Computed values

| compound | space group | method | result |
|---|---|---|---|
| α-CsHF2 | I4/mcm | r2SCAN+rVV10 | unit cell volume 282.7 Å³; number of atoms in the cell 16 |
| Zn₃O₂Te | P2₁ | r2SCAN+rVV10 | unit-cell volume (Z = 8) 772.3 Å³ |
| Fe₂LiIO₆ | R3 | SevenNet-0 (machine-learned potential) | cell volume V (hexagonal axes, 30 atoms) 352.9 Å³; volume per atom 11.76 Å³ |
| ordered Hf₀.₇₅Ti₀.₂₅O₂ | Pmm2 | PBEsol | unit-cell volume 128.3 Å³; number of atoms in the cell 12; volume per atom 10.69 Å³ |
| AlY₃Sb₄ | P6₃/mmc | r2SCAN+rVV10 | cell volume 497.4 Å³; number of atoms in the cell 16; volume per atom 31.09 Å³ |
| Ti₄AlSi₂N₈ | R3m | PBEsol | volume of the unit cell (hexagonal axes, Z = 3) 444.1 Å³ |
| Sr3Cu2Ge3 | Cmcm | r2SCAN | unit-cell volume (Z = 4) 785.9 Å³; volume per atom 24.56 Å³ |
| m-HfO₂ | - | optB88-vdW | unit-cell volume 140.5 Å³; number of formula units Z 4 |